First-principles data

## Rh6ZnAl5 [Cmmm]
r2SCAN meta-GGA results
energy above hull: 0.0 meV/atom
cohesive energy: 5.43 eV/atom
states at Fermi level: 0.14 per eV per atom
unenhanced Sommerfeld coefficient: 4.0 mJ/(mol K²)
density: 8.58 g/cm³

## Ni2PuO6 [Pnnm]
r2SCAN+U results
energy above hull: 216 meV/atom
states at Fermi level: 0.30 per eV per atom
unenhanced Sommerfeld coefficient: 6.30 mJ/(mol K²)
density: 7.47 g/cm³
states at Fermi level with spin-orbit coupling: 0.32 per eV per atom

## V2WCr [Immm]
r2SCAN meta-GGA results
energy above hull: 54 meV/atom
cohesive energy: 5.19 eV/atom
states at Fermi level: 0.97 per eV per atom
unenhanced Sommerfeld coefficient: 9.12 mJ/(mol K²)
density: 10.49 g/cm³
formation energy with spin-orbit coupling: 0.012 eV/atom

## YAuTe2 [Imm2]
r2SCAN+rVV10 results
energy above hull: 121 meV/atom
cohesive energy: 4.24 eV/atom
states at Fermi level: 0.16 per eV per atom
unenhanced Sommerfeld coefficient: 1.52 mJ/(mol K²)
density: 7.69 g/cm³
formation energy with spin-orbit coupling: -0.938 eV/atom

## CoTaSe2 [P21/c]
r2SCAN+rVV10 results
energy above hull: 137 meV/atom
cohesive energy: 5.25 eV/atom
states at Fermi level: 0.10 per eV per atom
unenhanced Sommerfeld coefficient: 0.96 mJ/(mol K²)
density: 8.50 g/cm³
formation energy with spin-orbit coupling: -0.566 eV/atom

## RhCuAg [P4/nmm]
r2SCAN meta-GGA results
energy above hull: 70 meV/atom
cohesive energy: 4.00 eV/atom
states at Fermi level: 0.60 per eV per atom
unenhanced Sommerfeld coefficient: 4.29 mJ/(mol K²)
density: 10.71 g/cm³

## YMgAl [P-62m]
r2SCAN meta-GGA results
energy above hull: 0.0 meV/atom
cohesive energy: 3.51 eV/atom
states at Fermi level: 0.16 per eV per atom
unenhanced Sommerfeld coefficient: 1.11 mJ/(mol K²)
density: 3.27 g/cm³

## Ba2Mg12Zn5 [R-3m]
r2SCAN meta-GGA results
energy above hull: 50 meV/atom
cohesive energy: 1.77 eV/atom
states at Fermi level: 0.51 per eV per atom
unenhanced Sommerfeld coefficient: 22.8 mJ/(mol K²)
density: 3.35 g/cm³

## ScAg8Zn4 [I4/mmm]
r2SCAN meta-GGA results
energy above hull: 34 meV/atom
cohesive energy: 2.61 eV/atom
states at Fermi level: 0.40 per eV per atom
unenhanced Sommerfeld coefficient: 12.3 mJ/(mol K²)
density: 8.87 g/cm³

## Ti3Ir4Al8 [Fm-3m]
r2SCAN meta-GGA results
energy above hull: 0.0 meV/atom
cohesive energy: 5.65 eV/atom
states at Fermi level: 0.33 per eV per atom
unenhanced Sommerfeld coefficient: 11.6 mJ/(mol K²)
density: 8.41 g/cm³
formation energy with spin-orbit coupling: -0.896 eV/atom

## Co2NiGa3 [P4/mmm]
r2SCAN meta-GGA results
energy above hull: 26 meV/atom
cohesive energy: 4.02 eV/atom
states at Fermi level: 0.34 per eV per atom
unenhanced Sommerfeld coefficient: 4.86 mJ/(mol K²)
density: 9.05 g/cm³

## MgNi3Zn2 [P4/mmm]
r2SCAN meta-GGA results
energy above hull: 36 meV/atom
cohesive energy: 3.30 eV/atom
states at Fermi level: 0.29 per eV per atom
unenhanced Sommerfeld coefficient: 4.02 mJ/(mol K²)
density: 7.48 g/cm³